Computed values

vdW-DF run on tetragonal C1 Ca1 La2 Sn1 (space group P4/mmm) finished: cell volume = 142.7 Å³, number of formula units Z = 1, volume per atom = 28.54 Å³
PET-MAD-S 1.6 (machine-learned potential) run on trigonal B1 P2 Sb1 (space group P3m1) finished: cell volume (4 atoms) = 73.46 Å³
PET-OMat-S (machine-learned potential) run on orthorhombic La2 Li1 Ni1 Si4 (space group Amm2) finished: cell volume = 298.7 Å³, number of atoms in the cell = 16
r2SCAN run on rhombohedral Co3 Nb1 Pt1 Ta1 (space group R3m) (remark: doubtful: the cells may be in different spin or electronic states, so their differences needn't come from the stated change) finished: cell volume (hexagonal axes, 18 atoms) = 241.5 Å³
SevenNet-0 (machine-learned potential) run on cubic Fe13 Sn3 (space group Pm-3m) finished: cell volume = 212.3 Å³, number of atoms in the cell = 16, volume per atom = 13.27 Å³
r2SCAN+D3(BJ)-ATM run on TiNbCAs (space group P-3m1) finished: cell volume = 109.6 Å³, number of formula units Z = 2
r2SCAN run on orthorhombic Cu2 Si1 Te3 (space group Imm2) finished: cell volume = 312.3 Å³, number of atoms in the cell = 12
r2SCAN+rVV10 run on antifluorite Ag₂Te (space group Fm-3m) finished: cell volume = 293.4 Å³, number of atoms in the cell = 12
PET-OMAD-S (machine-learned potential) run on rhombohedral Hg1 S3 Te2 Zn4 (space group R3m) finished: cell volume (hexagonal axes, 30 atoms) = 705.3 Å³, volume per atom = 23.51 Å³
PBEsol run on tetragonal ordered Cd₀.₈Hg₀.₂O (space group I4/m) finished: cell volume = 263.1 Å³, number of atoms in the cell = 20
PBE run on tetragonal P2 Pt1 Zr1 (space group P4/nmm) finished: cell volume (Z = 2) = 130.2 Å³
optB88-vdW run on Pt3Zn (space group I4/mmm) finished: cell volume (8 atoms) = 122.6 Å³
r2SCAN run on orthorhombic At1 H1 O1 Sr1 (space group Pnma) finished: cell volume (16 atoms) = 378.9 Å³, volume per atom = 23.68 Å³
r2SCAN run on triclinic C4 Hf1 Nb1 Ta1 Ti1 (space group P-1) finished: cell volume (16 atoms) = 179.7 Å³
r2SCAN run on hexagonal Lu4 N3 Tl1 (space group P6₃/mmc) finished: cell volume = 259.7 Å³, number of atoms in the cell = 16
LDA run on Zr2Ag (space group I4/mmm) finished: cell volume = 119.6 Å³, number of formula units Z = 2, volume per atom = 19.94 Å³
r2SCAN run on ZrSi2C3 (space group Imm2) finished: cell volume = 145.6 Å³, number of atoms in the cell = 12
PBEsol run on orthorhombic Ca1 O9 Pb2 Zr3 (space group Amm2) finished: cell volume = 429.2 Å³, number of atoms in the cell = 30, volume per atom = 14.31 Å³
HSE06 run on Sr11HgZn24O36 (space group P2/m) finished: cell volume = 890.6 Å³, number of atoms in the cell = 72
r2SCAN run on orthorhombic Ac2 O5 Ti1 (space group Pna2₁) finished: cell volume = 538.6 Å³, number of atoms in the cell = 32
r2SCAN run on Na2MnTiSe4 (space group P2/m) finished: cell volume (8 atoms) = 173.1 Å³
HSE06 run on tetragonal Hf1 In1 Mg2 (space group P4/mmm) finished: cell volume (Z = 1) = 84.57 Å³
PBE run on YURh6B2 (space group Fm-3m) finished: cell volume = 594.4 Å³, number of formula units Z = 4, volume per atom = 14.86 Å³
r2SCAN run on tetragonal Li1 Pt3 Sb4 Sr2 (space group P-4m2) finished: cell volume (Z = 1) = 236.0 Å³